Ni2SiO4 in Fd-3m by DFT-PBE => volume of the conventional unit cell 536.1 Å³, number of formula units Z 8, volume per atom 9.573 Å³
Sr4PdAg3 in #166 by DFT (LDA) => volume of the conventional unit cell (hexagonal axes, 24 atoms) 605.3 Å³
elemental manganese in #225 by PET-OMat-S (machine-learned potential) => volume of the conventional unit cell (4 atoms) 44.70 Å³, volume per atom 11.18 Å³
Ce3CuSnS7 in #173 by DFT (r2SCAN) => volume of the conventional unit cell 555.1 Å³, number of formula units Z 2
Sc3FeRu2 in #123 by DFT (r2SCAN) => volume of the conventional unit cell 99.78 Å³, number of atoms in the cell 6
TeAsBr in #156 by BEEF-vdW => volume of the conventional unit cell (Z = 1) 95.18 Å³
CdSnSi2O6 in #15 by DFT-PBEsol => volume of the conventional unit cell 513.4 Å³, number of formula units Z 4, volume per atom 12.84 Å³
MgLa2Ni2 in P4/mbm by DFT-PBE => volume of the conventional unit cell 226.5 Å³, number of atoms in the cell 10
CeCoGe2 in #63 by DFT (r2SCAN) => volume of the conventional unit cell (Z = 4) 296.3 Å³
Ba3Ta2O8 in #166 by DFT-PBE => volume of the conventional unit cell (hexagonal axes, Z = 3) 700.8 Å³
Sr2BeP2 in #14 by r2SCAN+rVV10 => volume of the conventional unit cell 455.2 Å³, number of atoms in the cell 20
Ti5Te2Se2 in C2/m by DFT-PBEsol => volume of the conventional unit cell 340.4 Å³, number of formula units Z 2, volume per atom 18.91 Å³
zinc monoselenide by PBE+D3(BJ) => volume of the conventional unit cell 180.4 Å³, number of formula units Z 4, volume per atom 22.55 Å³
Mn2MoS2Se4 in #156 by rVV10 => volume of the conventional unit cell 177.9 Å³, number of atoms in the cell 9, volume per atom 19.77 Å³
Er(OH)Se in #62 by r2SCAN+rVV10 => volume of the conventional unit cell 248.6 Å³, number of formula units Z 4, volume per atom 15.54 Å³
zinc blende tin monocarbide by vdW-DF-cx => volume of the conventional unit cell 132.2 Å³, number of atoms in the cell 8
MnCo2Pt5 in Fmm2 by DFT-PBEsol => volume of the conventional unit cell (32 atoms) 443.5 Å³, volume per atom 13.86 Å³
CoAlRuCu in I4/mmm by DFT-PBEsol => volume of the conventional unit cell (Z = 4) 195.0 Å³
C2H2N2Se in Pnma by r2SCAN+D3(BJ) => volume of the conventional unit cell (28 atoms) 424.2 Å³
Ru2Co3Pd2 in #12 by DFT-PBEsol => volume of the conventional unit cell 175.2 Å³, number of atoms in the cell 14
FeAsSe in P21/c by MACE-MPA-0 (machine-learned potential) => volume of the conventional unit cell 189.1 Å³, number of formula units Z 4
CdHg2Te3 in #36 by DFT-PBEsol => volume of the conventional unit cell 826.0 Å³, number of formula units Z 4
KNa2Cu3P2 in #166 by hybrid DFT (HSE06) => volume of the conventional unit cell (hexagonal axes) 482.5 Å³, number of formula units Z 3
caesium tellurite in #164 by DFT (r2SCAN) => volume of the conventional unit cell 322.0 Å³, number of formula units Z 2